DFT results

crystal & symmetry & system & functional & remark & result \\
\hline
monoclinic RbI2Br & Cm, no. 8 & - & r2SCAN+rVV10 & - & m* of holes at 22° from the c-axis 0.88 m₀; effective hole mass 3° away from the [10−1] direction 1.6 m₀; hole eff. mass (b direction) 4.7 m₀ \\
orthorhombic Na2CaVO(PO4)2 & Pnma, no. 62 & - & r2SCAN+U & without LO-TO splitting & highest Γ-point phonon frequency 1150 cm^-1 \\
ZrOs2 & P63/mmc & (0001) surface, ending in half a plane of Os over Zr & r²SCAN & - & change in distance of the outermost Os atoms from the slab midplane on relaxation -0.23 Å \\
monoclinic FeMo2S4 & C2/c, no. 15 & - & r2SCAN and HSE06 & - & high-frequency dielectric constant 14.0; lattice contribution to the static dielectric constant 4.13; index of refraction 3.74; birefringence Δn 1.120; R (below Eg) 0.335; αel 22.4 Å³ per formula unit \\
NaBa3SbO6 & R-3c & - & HSE06 & - & high-frequency dielectric constant 3.50; index of refraction 1.87; birefringence Δn 0.045; R (below Eg) 0.092; αel 19.8 Å³ per formula unit \\
HgAu2SiSe3S & Cm & - & G0W0 from r2SCAN (with r2SCAN's spin-orbit coupling added) & - & calculated minimum direct band gap (G0W0+SOC) 1.32 eV; calculated direct QP gap minus fundamental QP gap (G_0W_0, SOC included) 0.00 eV \\
tetragonal SrAg6Sb2 & P4/mmm, no. 123 & - & r²SCAN & - & unscreened Drude plasma frequency ħω_p 5.04 eV; smallest principal value of unscreened ħω_p 4.58 eV; lowest plasmon excitation energy 9.45 eV; plasmonic FOM (−Re ε/Im ε) at 633 nm 0.46; αs (opaque sample) 44 % \\
Nb21S8 & I4/m & - & r²SCAN & - & rms displacement of Nb along c at 298 K 0.066 Å; u_rms of Nb perpendicular to c at 298 K 0.064 Å; rms displacement of S along c at 298 K 0.066 Å; u_rms of S perpendicular to c at 298 K 0.067 Å \\